Computed values

HSE06 hybrid DFT predicts that SrCa2LaMnFeNb2O12 (Cc) has a HSE06-calculated average altermagnetic (AM) splitting of opposite-spin bands of 0.148 eV.
a study of an altermagnet's splitting in HSE06 (with r²SCAN's k-mesh correction) predicts that FeAlTeO6 (No. 113) (remark: from a coarse k-mesh) has a HSE06-calculated average altermagnetic (AM) splitting of opposite-spin bands of 0.133 eV.
a test of r²SCAN's magnetic order (no splitting calculated) predicts that tetragonal BiCoO3 (P4mm) (remark: not an altermagnet) has a HSE06-calculated average altermagnetic (AM) splitting of opposite-spin bands of 0.000 eV.
HSE06 hybrid DFT predicts that calcium iron vanadium oxide (CaFeVO5) (No. 15) has a HSE06-calculated average altermagnetic (AM) splitting of opposite-spin bands of 0.029 eV.